Computed values

Q: What does r2SCAN meta-GGA give for Ca2Mg3Pt2 (space group C2/m)?
A: The E_hull is 26 meV atom⁻¹, the energy of cohesion is 3.69 eV/atom, the density of states at the Fermi energy is 0.47 per eV per atom, the unenhanced Sommerfeld coefficient γ is 7.70 mJ/(mol K²), the density is 5.79 g/cm^3 and the ΔE_f with SOC is -0.712 eV/atom.

Q: What does r2SCAN meta-GGA give for Ti6NbAl5 (space group Cmmm)?
A: The E_hull is 42 meV atom⁻¹, the energy of cohesion is 4.74 eV/atom, the density of states at the Fermi energy is 0.78 per eV per atom, the unenhanced Sommerfeld coefficient γ is 22.0 mJ/(mol K²) and the density is 4.37 g/cm^3.

Q: What does r2SCAN meta-GGA give for ZrTiNb14 (space group Cmmm)?
A: The E_hull is 34 meV atom⁻¹, the energy of cohesion is 6.24 eV/atom, the density of states at the Fermi energy is 1.48 per eV per atom, the unenhanced Sommerfeld coefficient γ is 55.7 mJ/(mol K²) and the density is 8.20 g/cm^3.

Q: What does r2SCAN meta-GGA give for La6Ir3Se (space group P21/m)?
A: The E_hull is 19 meV atom⁻¹, the energy of cohesion is 5.76 eV/atom, the density of states at the Fermi energy is 0.61 per eV per atom, the unenhanced Sommerfeld coefficient γ is 14.3 mJ/(mol K²), the density is 8.25 g/cm^3 and the ΔE_f with SOC is -0.993 eV/atom.

Task: estimate the r2SCAN meta-GGA result for Sc4MgAl3 (space group P4/mmm).
Answer: E_hull 6 meV atom⁻¹, energy of cohesion 3.96 eV/atom, density of states at the Fermi energy 0.54 per eV per atom, unenhanced Sommerfeld coefficient γ 10.24 mJ/(mol K²) and density 2.96 g/cm^3

Q: What does r2SCAN meta-GGA give for BaPd6Sn4 (space group P-6m2)?
A: The E_hull is 27 meV atom⁻¹, the energy of cohesion is 4.21 eV/atom, the density of states at the Fermi energy is 0.43 per eV per atom, the unenhanced Sommerfeld coefficient γ is 11.1 mJ/(mol K²), the density is 9.37 g/cm^3 and the ΔE_f with SOC is -0.598 eV/atom.

Task: estimate the r2SCAN meta-GGA result for Nb2Pd9Te (space group P4/mmm).
Answer: E_hull 50 meV atom⁻¹, energy of cohesion 4.69 eV/atom, density of states at the Fermi energy 0.33 per eV per atom, unenhanced Sommerfeld coefficient γ 9.2 mJ/(mol K²), density 11.02 g/cm^3 and ΔE_f with SOC -0.346 eV/atom

Task: estimate the r2SCAN+rVV10 result for Sn6As2TeS3 (space group C2/m).
Answer: E_hull 89 meV atom⁻¹, energy of cohesion 3.47 eV/atom, density of states at the Fermi energy 0.37 per eV per atom, unenhanced Sommerfeld coefficient γ 10.4 mJ/(mol K²), density 5.98 g/cm^3 and ΔE_f with SOC -0.242 eV/atom

Task: estimate the r2SCAN meta-GGA result for Cr3Pd7 (space group C2/m).
Answer: E_hull 1 meV atom⁻¹, energy of cohesion 4.08 eV/atom, density of states at the Fermi energy 1.07 per eV per atom, unenhanced Sommerfeld coefficient γ 25.2 mJ/(mol K²) and density 10.14 g/cm^3

Q: What does r2SCAN meta-GGA give for MgMnB4 (space group Cmmm)?
A: The E_hull is 7 meV atom⁻¹, the energy of cohesion is 5.24 eV/atom, the density of states at the Fermi energy is 0.09 per eV per atom, the unenhanced Sommerfeld coefficient γ is 1.26 mJ/(mol K²) and the density is 3.90 g/cm^3.

Task: estimate the r2SCAN meta-GGA result for NiRuAs (space group F-43m).
Answer: E_hull 59 meV atom⁻¹, energy of cohesion 4.79 eV/atom, density of states at the Fermi energy 0.47 per eV per atom, unenhanced Sommerfeld coefficient γ 3.33 mJ/(mol K²) and density 9.11 g/cm^3

Task: estimate the r2SCAN meta-GGA result for Y2TaC2 (space group C2/c).
Answer: E_hull 0.0 meV atom⁻¹, energy of cohesion 6.85 eV/atom, density of states at the Fermi energy 0.39 per eV per atom, unenhanced Sommerfeld coefficient γ 4.60 mJ/(mol K²), density 7.34 g/cm^3 and ΔE_f with SOC -0.567 eV/atom

Task: estimate the r2SCAN meta-GGA result for Sc4Ru2Cu (space group R-3m).
Answer: E_hull 88 meV atom⁻¹, energy of cohesion 5.06 eV/atom, density of states at the Fermi energy 0.68 per eV per atom, unenhanced Sommerfeld coefficient γ 11.27 mJ/(mol K²) and density 5.75 g/cm^3

Q: What does r2SCAN meta-GGA give for Y4IrAg3 (space group R-3m)?
A: The E_hull is 0.0 meV atom⁻¹, the energy of cohesion is 4.52 eV/atom, the density of states at the Fermi energy is 0.69 per eV per atom, the unenhanced Sommerfeld coefficient γ is 12.96 mJ/(mol K²), the density is 7.96 g/cm^3 and the ΔE_f with SOC is -0.490 eV/atom.

Task: estimate the r2SCAN meta-GGA result for Mo3S3Br (space group R-3).
Answer: E_hull 11 meV atom⁻¹, energy of cohesion 4.68 eV/atom, density of states at the Fermi energy 0.63 per eV per atom, unenhanced Sommerfeld coefficient γ 10.36 mJ/(mol K²) and density 5.53 g/cm^3

Task: estimate the r2SCAN meta-GGA result for Ca2RhIr3 (space group R-3m).
Answer: E_hull 8 meV atom⁻¹, energy of cohesion 5.68 eV/atom, density of states at the Fermi energy 0.72 per eV per atom, unenhanced Sommerfeld coefficient γ 10.14 mJ/(mol K²), density 11.86 g/cm^3 and ΔE_f with SOC -0.519 eV/atom

Q: What does r2SCAN meta-GGA give for TiRuPtZn (space group F-43m)?
A: The E_hull is 0.0 meV atom⁻¹, the energy of cohesion is 5.28 eV/atom, the density of states at the Fermi energy is 0.09 per eV per atom, the unenhanced Sommerfeld coefficient γ is 0.84 mJ/(mol K²), the density is 12 g/cm^3 and the ΔE_f with SOC is -0.738 eV/atom.

Q: What does r2SCAN meta-GGA give for HoOsB4 (space group Pbam) (remark: 4f levels left out)?
A: The E_hull is 0.0 meV atom⁻¹, the density of states at the Fermi energy is 0.13 per eV per atom, the unenhanced Sommerfeld coefficient γ is 1.92 mJ/(mol K²), the density is 10.92 g/cm^3 and the ΔE_f with SOC is -0.654 eV/atom.

Q: What does r2SCAN+rVV10 give for La5Te7 (space group C2/m)?
A: The E_hull is 42 meV atom⁻¹, the energy of cohesion is 5.06 eV/atom, the density of states at the Fermi energy is 0.17 per eV per atom, the unenhanced Sommerfeld coefficient γ is 4.9 mJ/(mol K²), the density is 6.02 g/cm^3 and the ΔE_f with SOC is -1.829 eV/atom.

Q: What does r2SCAN meta-GGA give for Ce4Rh12Si (space group Im-3m)?
A: The E_hull is 0.0 meV atom⁻¹, the energy of cohesion is 5.80 eV/atom, the density of states at the Fermi energy is 0.94 per eV per atom, the unenhanced Sommerfeld coefficient γ is 37.7 mJ/(mol K²) and the density is 10.81 g/cm^3.

Task: estimate the r2SCAN meta-GGA result for Nb4Fe4Si7 (space group I4/mmm).
Answer: E_hull 0.0 meV atom⁻¹, energy of cohesion 5.67 eV/atom, density of states at the Fermi energy 0.50 per eV per atom, unenhanced Sommerfeld coefficient γ 17.5 mJ/(mol K²) and density 6.63 g/cm^3

Task: estimate the r2SCAN meta-GGA result for Ti3VIn2 (space group Cmmm).
Answer: E_hull 50 meV atom⁻¹, energy of cohesion 4.09 eV/atom, density of states at the Fermi energy 0.49 per eV per atom, unenhanced Sommerfeld coefficient γ 6.96 mJ/(mol K²) and density 6.46 g/cm^3

Task: estimate the r2SCAN meta-GGA result for La3Rh2Ga4 (space group C2/m).
Answer: E_hull 72 meV atom⁻¹, energy of cohesion 4.57 eV/atom, density of states at the Fermi energy 0.72 per eV per atom, unenhanced Sommerfeld coefficient γ 15.21 mJ/(mol K²) and density 7.43 g/cm^3

Task: estimate the r2SCAN meta-GGA result for Hf2NbFe5B2 (space group P4/mbm).
Answer: E_hull 194 meV atom⁻¹, energy of cohesion 5.74 eV/atom, density of states at the Fermi energy 0.19 per eV per atom, unenhanced Sommerfeld coefficient γ 4.5 mJ/(mol K²), density 10.58 g/cm^3 and ΔE_f with SOC -0.258 eV/atom